| Formula | Space group | Functional | m$_{h}$* along a [m_0] | m$_{h}$* (∥ b) [m_0] | Hole effective mass along c [m_0] |
|---|---|---|---|---|---|
| BaIn$_{2}$Sb$_{4}$ | Pnma, orthorhombic | r2SCAN+rVV10 | 0.25 | 0.29 | 0.46 |